When CoCuNi2 [I4/mmm, tetragonal] is calculated with DFT (LDA), the volume of the conventional unit cell is 81.73 Å³, the number of atoms in the cell is 8 and the volume per atom is 10.22 Å³.